IrSi4As2 in Cm was studied in r2SCAN, where its heat of formation equals -0.2 eV/atom.
AuRb5O2Se in P4/mmm was studied in r²SCAN+rVV10, where its ⟨q_Bader⟩(Rb) equals 0.79 e, its ⟨q_Bader⟩(Au) equals 0.05 e, its ⟨q_Bader⟩(O) equals -1.24 e and its ⟨q_Bader⟩(Se) equals -1.51 e.